Calculations on C₁₄H₂₀FNOS (P2₁) with r2SCAN+rVV10 yield a zz component of the F electric-field-gradient tensor in its principal axis system of 27.3 ×10²¹ V/m² and an EFG asymmetry parameter η at the F site of 0.17.